| formula | symmetry | method | result |
|---|---|---|---|
| RbCuAsCl6 | C2 | r²SCAN+U+rVV10 | magnetization 0.046 T |
| La2Ge2Bi | P4/mbm | r²SCAN+rVV10 | first-neighbor distance r(Ge–Ge) 2.53 Å; nearest-neighbour bond length d(Ge–Bi) 3.14 Å; nearest-neighbour bond length d(La–Ge) 3.18 Å |
| CaGe(SO₄)₃ | R3c | DFT-r2SCAN | main component V_zz of the EFG tensor at Ca 2.42 ×10²¹ V/m²; (V_xx − V_yy)/V_zz at the Ca site 0.00; magnitude of the Ca quadrupole coupling constant 2.39 MHz; highest nuclear quadrupole resonance frequency of calcium 0.511 MHz; main component V_zz of the EFG tensor at Ge -0.86 ×10²¹ V/m²; (V_xx − V_yy)/V_zz at the Ge site 0.00 |
| Ba16InAl31O64 | P1 | DFT-r2SCAN | density ρ 4.13 g/cm³; energy above the lowest-energy combination of other phases 8 meV per atom; cohesive energy per atom 6.21 eV/atom |